Simulation summary

| Formula | Symmetry | System | Functional | Result |
|---|---|---|---|---|
| BaZnGa | No. 12 | - | DFT (r2SCAN) | number of 5p electrons per barium atom in filled states 6.0; centre of gravity of the occupied Ba 5p states with respect to the Fermi energy -14.01 eV; number of 3d electrons per zinc atom in filled states 10; centre of gravity of the occupied Zn 3d states with respect to the Fermi energy -7.23 eV; number of 4s electrons per gallium atom in filled states 1.6; centre of gravity of the occupied Ga 4s states with respect to the Fermi energy -6.00 eV |
| Sr2VO3 | No. 12 | - | PET-OMat-S (machine-learned potential) | atomic volume 14.8 Å³/atom |
| ordered CaMgGe0.5Si0.5 | No. 99 | - | DFT (r2SCAN) | vibrational free energy at 50 K 35 meV/atom; vibrational free energy at 100 K 32 meV/atom; vibrational free energy at 200 K 16 meV/atom; vibrational free energy at 298 K -10 meV/atom; vibrational free energy at 600 K -134 meV/atom; vibrational free energy at 1000 K -357 meV/atom |
| Li2YAlSeS3 | No. 6 | in the Li2YScSeS3 lattice | hybrid DFT (HSE06) | calculated energy gap 2.22 eV |